According to PBEsol, Rb2KTaNb2O9 (space group #156) has a mass per unit volume of 6.085 g/cm³, an average nearest-neighbor distance ⟨d_NN⟩ of 2.086 angstrom, a lattice parameter a of 5.698 angstrom, a unit-cell edge length c of 6.995 angstrom, an average distance between Nb and its 3 nearest neighbours of 1.911 angstrom and an average distance between Ta and its 3 nearest neighbours of 1.911 angstrom. According to r2SCAN, Ca3Ag2Ga9 (space group Pmmn) has a mass per unit volume of 5.92 g/cm³, a decomposition energy (negative if stable) of 7 meV per atom, a crystal binding energy relative to isolated atoms of 3.11 eV per atom and a total density of states (TDOS) at E_F of 0.21 per eV per atom. According to r2SCAN, Sc6Si (space group P-3m1) has a mass per unit volume of 3.02 g/cm³, a decomposition energy (negative if stable) of 217 meV per atom, a crystal binding energy relative to isolated atoms of 4.21 eV per atom and a total density of states (TDOS) at E_F of 0.67 per eV per atom. According to r2SCAN, Fe2MnGe (space group #216) has a mass per unit volume of 7.87 g/cm³. According to r2SCAN, LiCaBi (space group #216) has a mass per unit volume of 4.52 g/cm³, a decomposition energy (negative if stable) of 104 meV per atom and a crystal binding energy relative to isolated atoms of 2.84 eV per atom. According to r2SCAN+rVV10, melt-quenched amorphous arsenic-tellurium (37 at.% As and 63 at.% Te) (remark: a learned potential made the glass) has a mass density ρ_m of 5.390 g/cm³, a Young's modulus of 19.253 GPa, a CN_avg of 2.447, an average bond length d_avg of 2.671 angstrom and a formation energy of 0.119 eV per atom. As measured, LaS2 (phase not stated) has a density of 4.83 g/cm³ (293 K) and a cohesive energy of 377.81 kcal/mol. According to r2SCAN+rVV10, monoclinic lanthanum disulfide has a mass per unit volume of 4.88 g/cm³, a decomposition energy (negative if stable) of -12 meV per atom and a crystal binding energy relative to isolated atoms of 5.64 eV per atom. At the r2SCAN level, Sc4Zr2Nb4GeC8 (space group #10) shows a mass per unit volume of 5.88 g/cm³, a decomposition energy (negative if stable) of 53 meV per atom, a crystal binding energy relative to isolated atoms of 6.98 eV per atom and a total density of states (TDOS) at E_F of 0.31 per eV per atom. According to r2SCAN+rVV10, melt-quenched amorphous Y-Hf-Ti-O (cation ratio Y:Hf:Ti = 54:34:12) (remark: a learned potential made the glass) has a dens. of 6.53 g/cm³. According to r2SCAN, AlV6S12 (space group #44) has a mass per unit volume of 3.44 g/cm³ and a crystal binding energy relative to isolated atoms of 4.69 eV per atom. At the r2SCAN+rVV10 level, MgMn2Te3 (space group #129) shows a mass per unit volume of 5.15 g/cm³, a decomposition energy (negative if stable) of 28 meV per atom and a crystal binding energy relative to isolated atoms of 3.40 eV per atom. According to r2SCAN+rVV10, LaHg2Bi (space group #123) has a mass per unit volume of 11.22 g/cm³, a crystal binding energy relative to isolated atoms of 2.67 eV per atom and a total density of states (TDOS) at E_F of 0.36 per eV per atom. According to r2SCAN, BaYO(BO3) (space group #38) has a mass per unit volume of 4.91 g/cm³, a decomposition energy (negative if stable) of 17 meV per atom and a crystal binding energy relative to isolated atoms of 6.70 eV per atom. At the r2SCAN level, Y2Ir2Si (space group C2/c) shows a mass per unit volume of 9.94 g/cm³, a decomposition energy (negative if stable) of 23 meV per atom, a crystal binding energy relative to isolated atoms of 6.46 eV per atom and a total density of states (TDOS) at E_F of 0.67 per eV per atom. According to r2SCAN, melt-quenched amorphous tantalum-nitrogen (71 at.% Ta and 29 at.% N) (remark: a learned potential made the glass; some cells are partly ordered) has a dens. of 15.0 g/cm³. According to r2SCAN, Ca2Pd2Ga (space group #15) has a mass per unit volume of 5.65 g/cm³, a decomposition energy (negative if stable) of -36 meV per atom, a crystal binding energy relative to isolated atoms of 3.84 eV per atom and a total density of states (TDOS) at E_F of 0.23 per eV per atom. At the r2SCAN level, Ni9CdInSnN3 (space group R3m) shows a mass per unit volume of 8.73 g/cm³, a decomposition energy (negative if stable) of 161 meV per atom, a crystal binding energy relative to isolated atoms of 4.15 eV per atom and a total density of states (TDOS) at E_F of 0.38 per eV per atom. According to r2SCAN, Zn3Sn (space group #166) has a mass per unit volume of 7.116 g/cm³, an average nearest-neighbor distance ⟨d_NN⟩ of 2.693 angstrom, a lattice parameter a of 3.208 angstrom, a unit-cell edge length c of 24.73 angstrom and a mean distance d_avg of the 12 nearest atoms from the Sn site of 3.073 angstrom. At the r2SCAN+rVV10 level, MgAl2Se4 (space group #166) shows a mass per unit volume of 3.90 g/cm³, a decomposition energy (negative if stable) of 23 meV per atom and a crystal binding energy relative to isolated atoms of 4.00 eV per atom. At the r2SCAN+rVV10 level, amorphous Al55Si26B19 oxide (remark: a learned potential made the glass) shows a mass density ρ_m of 2.644 g/cm³, a Young's modulus of 95.044 GPa, an average number of nearest neighbors per cation of 4.110, an average bond length d_avg of 1.701 angstrom and a formation energy of -2.989 eV per atom. At the r2SCAN level, Nb3C (space group Immm) shows a mass per unit volume of 7.791 g/cm³, an average nearest-neighbor distance ⟨d_NN⟩ of 2.171 angstrom, a lattice parameter a of 3.076 angstrom, a cell parameter along the b axis of 4.598 angstrom, a unit-cell edge length c of 8.762 angstrom and a mean distance d_avg of the 2 nearest atoms from the Nb site of 2.185 angstrom. At the r2SCAN+rVV10 level, CHS3 (space group #4) shows a mass per unit volume of 1.95 g/cm³, a decomposition energy (negative if stable) of 44 meV per atom and a crystal binding energy relative to isolated atoms of 3.86 eV per atom. According to r2SCAN+rVV10, amorphous Si54Mg46 oxynitride with 38% N (remark: a learned potential made the glass) has a mass density ρ_m of 2.894 g/cm³, a Young's modulus of 144 GPa, an average number of nearest neighbors per cation of 4.38, an average bond length d_avg of 1.880 angstrom and a formation energy of -2.25 eV per atom. At the r2SCAN level, Fe2CoPd3 (space group #10) shows a mass per unit volume of 9.983 g/cm³, an average nearest-neighbor distance ⟨d_NN⟩ of 2.656 angstrom, a lattice parameter a of 4.592 angstrom, a cell parameter along the b axis of 2.704 angstrom, a unit-cell edge length c of 6.567 angstrom and a lattice angle β of the conventional cell of 92.01 °.